{"formula": "cubic HgKCl₃", "sg": "Pm3̄m, #221", "xc": "DFT-HSE06", "unit cell volume (Z = 1) [Å³]": 147.5}
{"formula": "anti-Ruddlesden-Popper Ca4Sb2O", "sg": "I4/mmm", "xc": "DFT-r2SCAN", "cell volume V (14 atoms) [Å³]": 359.9, "volume per atom [Å³]": 25.71}
{"formula": "CdY2Ag", "sg": "P4/mmm", "xc": "MS2", "cell volume [Å³]": 98.33, "number of formula units Z": 1}
{"formula": "hexagonal ScRbO₂", "sg": "P6₃/mmc, #194", "xc": "DFT-r2SCAN", "unit cell volume (8 atoms) [Å³]": 117.8, "volume per atom [Å³]": 14.73}